Computed values

Formula & Space group & Method & Result \\
\hline
Rb2BaSnI6 & R3 & r²SCAN & crystallographic density D$_{x}$ 3.846 g/cm3; mean nearest-neighbor separation 3.312 Å; unit-cell edge length a 8.923 Å; c lattice constant 22.32 Å; average distance from Rb to its 6 nearest neighbors 3.737 Å \\
BaGaSbO$_{5}$ & C2/c & r²SCAN & crystallographic density D$_{x}$ 5.95 g/cm3 \\
amorphous Al$_{2}$O$_{3}$–Y$_{2}$O$_{3}$–SiO$_{2}$ (42.9 mol% Al$_{2}$O$_{3}$, 25.2 mol% Y$_{2}$O$_{3}$, 31.9 mol% SiO$_{2}$) & - & a learned potential & dens. 3.559 g/cm3; atomic density 78.006 atoms/nm³; cation coordination number (average) 4.950 \\
Bi$_{3}$AsSe$_{3}$ & R3m & r²SCAN & crystallographic density D$_{x}$ 7.49 g/cm3; energy relative to competing phases 22 meV per atom; crystal binding energy relative to isolated atoms 2.77 eV/atom \\
Ba$_{2}$AuP & R3m & r²SCAN & crystallographic density D$_{x}$ 5.673 g/cm3; mean nearest-neighbor separation 3.250 Å; unit-cell edge length a 4.628 Å; c lattice constant 23.79 Å; shortest Au nearest-neighbor distance 3.482 Å \\
Nb$_{4}$OsGe$_{3}$ & I4/mcm & r²SCAN & crystallographic density D$_{x}$ 10.07 g/cm3; crystal binding energy relative to isolated atoms 6.07 eV/atom; density of states at the Fermi level 0.647 per eV per atom \\
Mg$_{2}$HgCdTe$_{4}$ & R3m & r2SCAN+rVV10 & crystallographic density D$_{x}$ 5.32 g/cm3; energy relative to competing phases 5 meV per atom; crystal binding energy relative to isolated atoms 2.64 eV/atom \\